Simulation summary

LaZn2Ge2 [I4/mmm, #139] / DFT (r2SCAN) / unit-cell volume: 200.0 Å³ / number of formula units Z: 2
Ba4Ta2S9 [Imm2, #44] / DFT (r2SCAN) / unit-cell volume (Z = 2): 847.8 Å³
NbSe3 [P21/m, #11] / HSE06+D3 / unit-cell volume: 482.4 Å³ / number of formula units Z: 6
SrPtIn [Pnma] / DFT (r2SCAN) / unit-cell volume: 294.1 Å³ / number of formula units Z: 4
Ni2MnIrO8 [Cmmm] / r2SCAN+U / unit-cell volume: 239.3 Å³ / number of formula units Z: 2
Li2BaI4 [C2/m, #12] / PET-OMat-S (machine-learned potential) / unit-cell volume (Z = 2): 615.0 Å³ / volume per atom: 43.93 Å³
Sc3Pd2Mg [P4/mmm, #123] / PET-OMat-S (machine-learned potential) / unit-cell volume: 118.7 Å³ / number of atoms in the cell: 6
CaCd2Zn2Te5 [R3m, #160] / hybrid DFT (HSE06) / unit-cell volume (hexagonal axes, Z = 3): 1029 Å³
Ag6NBr3 [Fm-3m, #225] / PBE+D4 / unit-cell volume: 873.6 Å³ / number of formula units Z: 4
SrH4P2O6 [P-1, #2] / HSE06+D3 / unit-cell volume: 292.5 Å³ / number of atoms in the cell: 26
LiNbTeO6 [R3, #146] / DFT (r2SCAN) / unit-cell volume (hexagonal axes, Z = 3): 306.2 Å³
CeAgAs2 [P4/nmm, #129] / DFT (r2SCAN) / unit-cell volume (Z = 2): 171.2 Å³
K3TlSe2 [I-42d] / hybrid DFT (HSE06) / unit-cell volume: 905.0 Å³ / number of formula units Z: 4
K2ClBr [R-3m, #166] / hybrid DFT (HSE06) / unit-cell volume (hexagonal axes): 413.5 Å³ / number of atoms in the cell: 12 / volume per atom: 34.46 Å³
AlIrTeO6 [P-421m, #113] / hybrid DFT (HSE06) / unit-cell volume (18 atoms): 185.4 Å³ / volume per atom: 10.30 Å³
Th11Fe12C18 [I-43m, #217] / DFT (r2SCAN) / unit-cell volume (82 atoms): 1164 Å³
AgHg2GaSe4 [I-42m, #121] / DFT (r2SCAN) / unit-cell volume: 435.5 Å³ / number of atoms in the cell: 16
Bi8Te9S3 [Pm, #6] / r2SCAN+D3(BJ) / unit-cell volume: 668.2 Å³ / number of formula units Z: 1
InGaPAs [R3m] / DFT (LDA) / unit-cell volume (hexagonal axes): 282.7 Å³ / number of formula units Z: 3
Sr4Y4Mn2Fe3Zr3O24 [Cc] / DFT (r2SCAN) / unit-cell volume (160 atoms): 1952 Å³
Na6Mo10O33 [P-1] / DFT (r2SCAN) / unit-cell volume (Z = 1): 675.2 Å³
Li2AcInSe4 [I-42m] / DFT (r2SCAN) / unit-cell volume: 405.1 Å³ / number of formula units Z: 2
CaPbSe2 [R-3m, #166] / DFT (LDA) / unit-cell volume (hexagonal axes): 318.5 Å³ / number of atoms in the cell: 12
In2S2Se [Imm2, #44] / DFT (r2SCAN) / unit-cell volume: 278.0 Å³ / number of formula units Z: 2